{"formula": "AuAsO4", "sg": "No. 15", "case": "on the lattice of AuPO4", "xc": "HSE06+BSE", "binding energy of the lowest direct exciton [eV]": 1.901}
{"formula": "(001) SrPtH4 surface", "sg": "No. 71", "case": "3.5 Å film", "xc": "HSE06+BSE", "binding energy of the lowest direct exciton [eV]": 1.236, "energy of the lowest bright exciton [eV]": 1.425}